Calculated properties

rhombohedral Ba2PdPtGa6 (R-3m, no. 166)
functional: DFT-r2SCAN
mean Bader charge (Ba): 1.24 e
mean Bader charge (Pd): -0.94 e
mean Bader charge (Pt): -1.34 e
mean Bader charge (Ga): -0.03 e

orthorhombic BaLaAuS3 (Pnma, no. 62)
functional: r²SCAN+rVV10
mean Bader charge (Ba): 1.46 e
mean Bader charge (La): 1.92 e
mean Bader charge (Au): -0.10 e
mean Bader charge (S): -1.10 e